First-principles data

Formula  Symmetry  Case  Method  Formation energy with Fermi level in mid gap [eV]
lithium hexahydridoplatinate(IV) (Li2PtH6)  Fm-3m, no. 225  vacancy on the H sublattice (VH), at the chemical potentials of the host's decomposition phases  r2SCAN with HSE06 band edges  0.49